Formula & Symmetry & Theory & Theoretical E$_{g}$^dir (with SOC) [eV] \\
\hline
CdICl & P21/m & r2SCAN+rVV10 & 2.82 \\
C$_{12}$H$_{14}$AgF$_{6}$N$_{6}$Sb & No. 15 & r2SCAN+rVV10 & 2.24 \\
rubidium uranyl nitrate (RbUO$_{2}$(NO$_{3}$)$_{3}$) & No. 167 & r2SCAN meta-GGA & 2.70 \\
Ra$_{2}$NF & No. 166 & r2SCAN+rVV10 & 0.99 \\
BaPb$_{2}$(CO$_{3}$)$_{2}$F$_{2}$ & No. 166 & r2SCAN+rVV10 & 4.33 \\
InSbSeS$_{2}$ & No. 11 & r2SCAN+rVV10 & 1.49 \\
NiPt2S4 & Fd-3m & r2SCAN meta-GGA & 0.69 \\
Ra$_{2}$SbI & No. 166 & r2SCAN+rVV10 & 1.19 \\